formula  symmetry  method  remark  result
ordered Ga₂Te₂.₅S₀.₅  Cm, No. 8  DFT (PBEsol)  -  cell volume (20 atoms) 633.5 Å³; volume per atom 31.67 Å³
CrMoN2  Pmma  DFT (PBEsol)  doubtful: the cells may differ in a second way, such as a distortion that only some of them made, so their differences needn't come from the stated change  cell volume 71.05 Å³; number of atoms in the cell 8
Au2HgSnSeTe3  Cm  HSE06 hybrid DFT  -  cell volume 508.7 Å³; number of formula units Z 2
Cd₂ZnWO₆  P2₁/c, No. 14  HSE06 hybrid DFT  -  cell volume (Z = 2) 231.8 Å³
NbTa₃Si₂  Fmm2, No. 42  r2SCAN meta-GGA  -  cell volume 386.0 Å³; number of formula units Z 4
AgCuAl₄  P3m1, No. 156  SevenNet-l3i5 (machine-learned potential)  -  cell volume (Z = 1) 94.19 Å³; volume per atom 15.70 Å³
calcium metaniobate  C2/m, No. 12  PET-OMAD-S (machine-learned potential)  -  cell volume 245.7 Å³; number of formula units Z 2
Rb₂Co₂PtTe₆  P3̄1m, No. 162  r2SCAN meta-GGA  -  cell volume (Z = 1) 340.6 Å³
Ru₃Ni₂Cu  C2, No. 5  DFT (PBEsol)  -  cell volume 145.4 Å³; number of formula units Z 2
MgNiO₂  R3̄m, No. 166  r2SCAN meta-GGA  -  cell volume (hexagonal axes, 12 atoms) 109.9 Å³
ordered Hf₀.₂₅Zr₀.₇₅Ag₂  Immm, No. 71  DFT (PBEsol)  -  cell volume 436.9 Å³; number of atoms in the cell 24; volume per atom 18.20 Å³
Bi₃InTa₄O₁₆  P2, No. 3  HSE06 hybrid DFT  -  cell volume (24 atoms) 324.2 Å³; volume per atom 13.51 Å³